Simulation summary

Crystal & Symmetry & System & Theory & Remark & Result \\
\hline
LaPS$_4$ & I4$_1$/acd, No. 142 & at 600 K & r²SCAN+rVV10 & - & heat-carrier mean free path (median) 38 nm; median velocity of the phonons responsible for heat conduction 2.2 km/s; median τ$_{ph}$ (heat carriers) 16 ps \\
La$_2$Ge$_2$Bi & Cmmm, No. 65 & - & r²SCAN+rVV10 & - & DOS at E$_F$ 0.38 per eV per atom \\
C$_7$H$_9$NO$_6$S & P$\bar{1}$, No. 2 & - & r²SCAN+rVV10 & - & electric field gradient V$_{zz}$ at N 2.79 ×10²¹ V/m²; N quadrupolar asymmetry parameter η$_Q$ 0.36; abs(C$_Q$) for N 1.38 MHz; highest ν$_{NQR}$(N) 1.16 MHz; electric field gradient V$_{zz}$ at S 4.79 ×10²¹ V/m²; S quadrupolar asymmetry parameter η$_Q$ 0.34 \\
TaNi$_3$ & Pm$\bar{3}$m, No. 221 & - & rev-vdW-DF2 & without LO-TO splitting & highest phonon wavenumber at q = 0 (without LO–TO splitting) 235 cm^-1 \\
ScRhIrGa & F-43m & - & HSE06 & - & calculated band gap 0.00 eV \\
FeNi2Au & Pmmm & - & r2SCAN & - & average partial charge on iron by Bader partitioning 0.53 e; average partial charge on nickel by Bader partitioning -0.03 e; average partial charge on gold by Bader partitioning -0.47 e \\
Sr5Ge2P6 & Pbam & (100) surface, ending in half a plane of Sr over P, from the bulk band edges & HSE06 & - & VBM depth below vacuum 2.88 eV \\
orthorhombic perovskite SZO & Pnma, No. 62 & gap: G0W0 & the Bethe-Salpeter equation (on r²SCAN's bands) & - & E$_b$^BSE (lowest singlet exciton) 0.618 eV; energy of the first bright exciton relative to the lowest singlet exciton 209 meV; splitting between the lowest singlet and the first non-dark singlet 209 meV; first bright exciton's total oscillator strength 0.43 per nm³; oscillator strength of the first bright exciton along its strongest polarization direction 1.3 per nm³; E(S$_1$) − E(T$_1$) 20.0 meV \\
CsCeIn$_2$I$_6$ & R3, No. 146 & - & r²SCAN+U & - & convex hull distance ΔE$_{hull}$ 39 meV atom⁻¹; density 4.09 g/cm^3 \\
DyBi$_2$O$_4$I & P4/mmm, No. 123 & Te$_{\mathrm{I}}$ & HSE06 & 4f levels left out & ε(+/0) − E$_v$ 0.51 eV; E$_c$ − ε(+/0) 1.66 eV; ε(0/-) − E$_v$ 1.13 eV; E$_c$ − ε(0/-) 1.04 eV \\
La$_8$CoNi$_2$Rh & P2/m, No. 10 & - & r2SCAN & - & bulk modulus under hydrostatic loading 22.1 GPa \\
calcium copper selenite (CaCu(SeO$_3$)$_2$) & C2/c, No. 15 & at 600 K & r2SCAN & - & κ$_{ph}$ 1.9 W/m-K; k$_L$ (no isotope scattering) 1.9 W/m-K; lattice thermal conductivity at a grain size of 100 nm 1.7 W/m-K; phonon thermal diffusivity 0.69 mm²/s; constant-volume volumetric heat capacity ρc_v 2.70 MJ/(m³ K); heat-capacity-weighted anharmonic phonon linewidth as a percentage of frequency 5.5 \\
Ra$_3$Rh$_2$H$_{12}$ & P$\bar{3}$m1, No. 164 & - & r2SCAN & - & hole effective mass in the ab plane 20 m0; m$_h$* along c 4.0 m0 \\
uranyl metaborate (UB$_2$O$_6$) & C2/c, No. 15 & - & r²SCAN+rVV10 & - & stiffness matrix element C$_{44}$ 6.4 GPa; stiffness matrix element C$_{55}$ 7.8 GPa; stiffness matrix element C$_{66}$ 94.1 GPa; stiffness matrix element C$_{15}$ -1.3 GPa; stiffness matrix element C$_{25}$ -5.4 GPa; stiffness matrix element C$_{35}$ 2.6 GPa \\
2H-aluminum nitride & - & Li$_{\mathrm{Al}}$-C$_{\mathrm{N}}$ associate & HSE06 & C_N–Li_Al can rearrange into a lower defect; shallow levels aren't counted & minimum stable charge -3 e \\
α-tin(II) sulfide & - & temperature: 600, bands: hse06, carriers: holes, doping: 19 & r²SCAN's bands fitted to HSE06's (with spin-orbit coupling) & - & bandgap of the input band structure (HSE06 with SOC) 1.16 eV \\
wurtzite gallium(III) nitride & P6$_3$mc, No. 186 & V$_{\mathrm{Ga}}$-Be$_{\mathrm{Ga}}$ associate & r2SCAN & Be_Ga–v_Ga(+1) can rearrange into a lower defect; the host may rearrange around Be_Ga–v_Ga(+1); Be_Ga–v_Ga(0) can rearrange into a lower defect; Be_Ga–v_Ga can rearrange into a lower defect & ε(+/0) − E$_v$ -0.25 eV \\
Cr(110) in contact with SrVO$_3$(110) & - & - & r²SCAN+rVV10 & the interface didn't stay intact & interfacial cleavage energy 2.65 J m-2; work of adhesion W$_{ad}$ (at most 2γ_metal) 2.65 J m-2; wetting angle 99 degrees; interface distance d$_{int}$ 1.23 Å \\
amorphous Co44Fe38Ta11Zr7 & - & - & r2SCAN & a learned potential made the glass; some cells are partly ordered & density 9.49 g/cm^3 \\
Sc$_4$Co$_2$Pd & R$\bar{3}$m, No. 166 & - & r2SCAN & - & stiffness matrix element C$_{11}$ 137 GPa; stiffness matrix element C$_{12}$ 54.6 GPa; stiffness matrix element C$_{13}$ 61.4 GPa; stiffness matrix element C$_{33}$ 120 GPa; stiffness matrix element C$_{44}$ 55.8 GPa; stiffness matrix element C$_{14}$ 19.8 GPa \\
LaAlSn & P3m1, No. 156 & - & r2SCAN & - & density of states at the Fermi energy including spin-orbit interaction 0.09 per eV per atom \\
Ca$_2$C$_3$ & I$\bar{4}$3d, No. 220 & - & r2SCAN & - & G 40 GPa; E 100 GPa \\
In2Ga5P7 & R3m & - & r2SCAN & - & average volume per atom 21.8 Å3/atom \\
CaNiIn$_6$ & P4/mmm, No. 123 & - & r2SCAN & - & K$_0$ 56 GPa \\